Q: What does DFT (PBEsol) give for ordered In0.4Ga0.4Al0.2N (space group C2) (remark: doubtful)?
A: The static εr is 11.7.

Q: What does r²SCAN+U, with HSE06's ε∞ give for K2V3O8 (space group P4bm)?
A: The static εr is 8.8.

Task: estimate the r²SCANh result for monoclinic GaTe (space group C2/m).
Answer: static εr 9.3
As measured, it has a static permittivity of 9.66 (monoclinic, in the basal plane).

Task: estimate the r²SCAN and r²SCAN+rVV10 result for demicheleite-(I) (BiSI) (space group Pnma).
Answer: static εr 38.5

Task: estimate the DFT (PBEsol) result for Cd2BiSbO6 (space group R-3) (with the lattice vectors of Zn2BiSbO6).
Answer: static εr 22.5

Task: estimate the DFT (PBEsol) result for Pb2TeCl2 (space group P-3m1).
Answer: static εr 50.2

Q: What does DFT (r2SCAN) give for ordered Zn2Sn0.5Si0.5O4 (space group I-4)?
A: The static εr is 11.5.

Q: What does r²SCAN and r²SCAN+rVV10 give for BiSeI (space group Pnma)?
A: The static εr is 34.8.

Task: estimate the DFT (r2SCAN) result for X2-Sc2SiO5 (space group C2/c).
Answer: static εr 13.3

Q: What does r²SCAN+D3(BJ) give for MgSnCl6 (space group R-3)?
A: The static εr is 8.5.

Task: estimate the DFT (r2SCAN) result for β-Si3N4 (space group P6_3/m) (-1.5% [11-20] uniaxial strain).
Answer: static εr 7.7
When unstrained Si3N4 (β, P63/m) is measured, the static permittivity is 7.9 (ceramic, 298 K).

Task: estimate the r²SCAN and r²SCAN+rVV10 result for MgAl2Te4 (space group I-4).
Answer: static εr 8.5